Simulation summary

When nickel niobate (Pbcn) is calculated with derived from displacements and Berry phases for the dielectric response (r²SCAN+U), the lowest polar phonon frequency is 129 1/cm. We ran r²SCAN+rVV10 on C14H14N4O2 (P21/c) and found that its H–N nearest-neighbor distance is 1.03 Å, its C–H nearest-neighbor distance is 1.08 Å, its C–O nearest-neighbor distance is 1.24 Å, its C–N nearest-neighbor distance is 1.34 Å and its nearest-neighbour spacing d(C–C) is 1.39 Å. We ran HSE on Sr3MgSiN4 (Pnna) and found that its electronic part of the relative permittivity (εel) is 4.82, its refr. index is 2.20, its linear birefringence is 0.031, its below-gap reflectance is 0.140 and its high-frequency polarizability α∞ is 19.1 Å³ per formula unit. We ran r²SCAN on SnV2O6 (C2/m) and found that its C11 is 240 GPa, its C12 is 150 GPa, its C13 is 121 GPa, its C22 is 415 GPa, its C23 is 106 GPa and its C33 is 286 GPa. We ran GGA-PBEsol on NaLiBe2Sb2 (P-3m1) (+3.6% uniaxial strain along [11-20], other dimensions held) and found that its ⟨dNN⟩ is 2.633 Å, its d_min(Be–first shell) is 2.483 Å and its distance from beryllium to the furthest atom in its first coordination sphere is 2.776 Å. We ran r²SCAN on Ca12Zn5In (Immm) (remark: metallic, and in good metals electrons carry most of the heat) and found that its ratio of bulk to shear moduli (K/G) is 1.69, its longitudinal speed of sound is 4.14 km s⁻¹, its shear-wave speed cs is 2.39 km s⁻¹, its Debye velocity is 2.65 km s⁻¹, its Debye temperature (ΘD) is 251 K and its amorphous limit of the lattice thermal conductivity is 0.50 W/mK. When mobile electrons in ordered inverse spinel magnesium gallate (P4_122) is calculated with r²SCAN + spin-orbit coupling, the highest power factor normalised by the relaxation time at 300 K is 2.3 ×10¹⁰ W/(m K² s), the highest power factor normalised by the relaxation time at 600 K is 6.3 ×10¹⁰ W/(m K² s) and the highest power factor normalised by the relaxation time at 900 K is 11 ×10¹⁰ W/(m K² s). When Zr8Ta3SbO26 (P1) is calculated with r²SCAN, the shear modulus is 80 GPa and the Young's modulus E is 208 GPa. When BaCaSi (Pnma) (absolute temperature 600 K) is calculated with r²SCAN, the lattice heat conductivity is 1.0 W/mK, the monoisotopic lattice thermal conductivity is 1.0 W/mK, the lattice thermal conductivity at a crystallite size of 100 nm is 0.81 W/mK, the lattice contribution to the thermal diffusivity is 0.81 mm²/s, the isochoric volumetric heat capacity is 1.24 MJ/(m³ K) and the mode-heat-capacity-weighted average anharmonic linewidth as a percentage of frequency is 4.4. We ran r²SCAN on Ta3NbV2C6 (P3m1) and found that its formation energy per atom is -0.65 eV atom⁻¹. We ran r²SCAN on VMoRu (P4/nmm) and found that its bandwidth of hyperbolic dispersion is 0.00 eV and its mean imaginary dielectric constant ε₂ due to interband transitions at wavelengths of 800 to 2500 nm is 63. When BaLaTc2O5N (P4/mmm) is calculated with HSE, the mean atomic volume is 12.8 Å^3/atom.